Simulation summary

Task: estimate the r2SCAN meta-GGA result for Zn3B7As2N7 [P3].
Answer: unit-cell volume (Z = 1) 368.6 Å³